Calculated properties

r2SCAN + spin-orbit coupling run on Ca3Al3SbSi2O14 (P321), hole carriers (remark: The holes are so heavy that they may hop rather than move in bands, which the calculation assumes) finished: S (900 K, doping 1e+18 cm⁻³) = 862 μV/K, S (900 K, doping 1e+19 cm⁻³) = 664 μV/K, S (900 K, doping 1e+20 cm⁻³) = 465 μV/K, S (900 K, doping 1e+21 cm⁻³) = 268 μV/K
GGA-PBEsol run on NdAuGa3 (I4mm) finished: theoretical density = 9.37 g/cm³, N(EF) = 0.23 per eV per atom
HSE run on Cu2MgSiTeSe3 (Cm) finished: calculated electronic band gap = 1.8 eV
r2SCAN+U+rVV10 run on SnVI4 (C2/m) finished: electron effective mass along an axis tilted 6 degrees from [10−1] = 0.93 m_e, me* along b = 1.8 m_e, electron effective mass at 26° from the normal to the ab plane = 2.6 m_e
r²SCAN run on Ca2AgIn7 (P-4m2) finished: g(EF) = 0.20 per eV per atom
r²SCAN run on Nb2BN (Cmcm) finished: Bader partial charge averaged over Nb sites = 1.39 e, Bader partial charge averaged over B sites = -1.02 e, Bader partial charge averaged over N sites = -1.75 e
r2SCAN+rVV10 run on non-crystalline Hf–Y–O–N (25.3 at.% Hf, 12.4 at.% Y, 48.6 at.% O and 13.7 at.% N) (remark: a learned potential made the glass; this method failed its lab check; its conductivities tend to be low) finished: AF thermal conductivity at 300 K = 0.805 W/(m K), coefficient of thermal diffusivity at 300 K = 0.337 mm²/s
HSE06 + spin-orbit coupling run on Ca3MoO6 (C2/m), electrons finished: S (300 K, doping 1e+18 cm⁻³) = -576 μV/K, S (300 K, doping 1e+19 cm⁻³) = -380 μV/K, S (300 K, doping 1e+20 cm⁻³) = -202 μV/K, S (300 K, doping 1e+21 cm⁻³) = -92 μV/K